Simulation summary

| Compound | Symmetry | Theory | Remark | Result |
|---|---|---|---|---|
| GaPOS3 | P1 | DFT (r2SCAN) | signs depend on the cell's orientation | piezoelectric matrix element d21 (strain-charge form) -1.8 pC/N; piezoelectric matrix element d22 (strain-charge form) 0.2 pC/N; piezoelectric matrix element d23 (strain-charge form) 1.2 pC/N; piezoelectric matrix element d24 (strain-charge form) -1.8 pC/N; piezoelectric matrix element d25 (strain-charge form) 1.1 pC/N; piezoelectric matrix element d26 (strain-charge form) 2.0 pC/N |
| lead selenide Pb2Se5 | #1 | r²SCAN+rVV10 and r²SCAN | signs depend on the cell's orientation | piezoelectric matrix element d11 (strain-charge form) 33.5 pC/N; piezoelectric matrix element d12 (strain-charge form) -3.0 pC/N; piezoelectric matrix element d13 (strain-charge form) 8.7 pC/N; piezoelectric matrix element d14 (strain-charge form) -0.5 pC/N; piezoelectric matrix element d15 (strain-charge form) 7.1 pC/N; piezoelectric matrix element d16 (strain-charge form) -38.3 pC/N |
| dravite (Al6B3H4Mg3NaO31Si6) | - | DFT (r2SCAN) | signs depend on the cell's orientation | piezoelectric matrix element d15 (strain-charge form) -4.4 pC/N; piezoelectric matrix element d22 (strain-charge form) 0.2 pC/N; piezoelectric matrix element d31 (strain-charge form) -0.4 pC/N; piezoelectric matrix element d33 (strain-charge form) -1.5 pC/N |
| Ag2FeSnS4 | I-42m | r²SCAN and PBEsol+U | signs depend on the cell's orientation | piezoelectric matrix element d14 (strain-charge form) 8.8 pC/N; piezoelectric matrix element d36 (strain-charge form) 6.6 pC/N |
| dicalcium aluminosilicate | #4 | DFT (r2SCAN) | signs depend on the cell's orientation | piezoelectric matrix element d14 (strain-charge form) -0.8 pC/N; piezoelectric matrix element d16 (strain-charge form) 1.2 pC/N; piezoelectric matrix element d21 (strain-charge form) -0.5 pC/N; piezoelectric matrix element d22 (strain-charge form) -0.4 pC/N; piezoelectric matrix element d23 (strain-charge form) 0.2 pC/N; piezoelectric matrix element d25 (strain-charge form) 3.8 pC/N |
| silver tantalum sulfide Ag3TaS4 | #215 | r²SCAN+rVV10 and r²SCAN | signs depend on the cell's orientation | piezoelectric matrix element d14 (strain-charge form) -4.6 pC/N |
| MnTi(SO4)3 | R3c | r²SCAN+U and HSE06 | signs depend on the cell's orientation | piezoelectric matrix element d15 (strain-charge form) -1.0 pC/N; piezoelectric matrix element d22 (strain-charge form) 3.2 pC/N; piezoelectric matrix element d31 (strain-charge form) -0.6 pC/N; piezoelectric matrix element d33 (strain-charge form) 0.0 pC/N |